Computed values

LuScW2N6 in Pc
functional: r²SCAN+rVV10
lowest optical phonon frequency at Γ: 65 cm-1
maximum phonon frequency ω_max at Γ (with NAC): 970 cm-1